Calculated properties

Formula, Space group, Functional, Volume of the unit cell [Å³], Number of formula units Z
rock salt tin monoselenide, Fm-3m, LDA, 205.4, 4